Q: What does r²SCAN give for tetragonal YAu2Si2 (#139)?
A: The combined compliance S11 + S12 (0 K) is 6.91 1/TPa, the elastic compliance S13 at 0 K is -3.59 1/TPa and the elastic compliance S33 at 0 K is 8.68 1/TPa.

Task: estimate the r²SCAN result for tetragonal Ag2AlBSe4 (#82).
Answer: combined compliance S11 + S12 (0 K) 15.6 1/TPa, elastic compliance S13 at 0 K -11.4 1/TPa and elastic compliance S33 at 0 K 29.5 1/TPa

Task: estimate the r²SCAN result for Ca4P2O (I4/mmm).
Answer: combined compliance S11 + S12 (0 K) 6.57 1/TPa, elastic compliance S13 at 0 K -1.62 1/TPa and elastic compliance S33 at 0 K 8.64 1/TPa

Q: What does r²SCAN give for D022 TiAl3?
A: The combined compliance S11 + S12 (0 K) is 3.65 1/TPa, the elastic compliance S13 at 0 K is -0.76 1/TPa and the elastic compliance S33 at 0 K is 4.62 1/TPa.

Task: estimate the r²SCAN result for orthorhombic TaW3 (#71).
Answer: elastic compliance S11 at 0 K 2.56 1/TPa, elastic compliance S22 at 0 K 3.04 1/TPa, elastic compliance S33 at 0 K 3.09 1/TPa, elastic compliance S12 at 0 K -0.68 1/TPa, elastic compliance S13 at 0 K -0.71 1/TPa and elastic compliance S23 at 0 K -1.21 1/TPa

Task: estimate the r²SCAN result for hexagonal Ba3V2O3S4 (#173).
Answer: combined compliance S11 + S12 (0 K) 11.1 1/TPa, elastic compliance S13 at 0 K -3.84 1/TPa and elastic compliance S33 at 0 K 13.9 1/TPa